DFT results

According to DFT (r2SCAN), antiperovskite Ti₃InC (Pm-3m, No. 221) has a zero-point volume expansion of 0.53 % of volume, an equilibrium volume at 300 K of 15.29 A^3/atom, a crystal density (300 K) of 5.87 g/cm^3, a static bulk modulus B0 of 156 GPa, an inverse compressibility at 0 K of 153 GPa and an inverse compressibility at 300 K of 151 GPa.